* HNiTe2 (Pmn21): rev-vdW-DF2 (remark: doubtful: two programs disagree under rev-vdW-DF2) cell volume (8 atoms) 163.1 Å³
* V5Ge3 (I4/mcm): DFT (r2SCAN) cell volume (32 atoms) 443.5 Å³
* ScAsS4 (I-4): DFT (PBEsol) (remark: doubtful: it relaxed to a cell whose proportions differ from the given one's by over 8%) cell volume 280.5 Å³, number of atoms in the cell 12
* Sn4SiGe3 (R3m): LAK cell volume (hexagonal axes) 725.7 Å³, number of formula units Z 3, volume per atom 30.24 Å³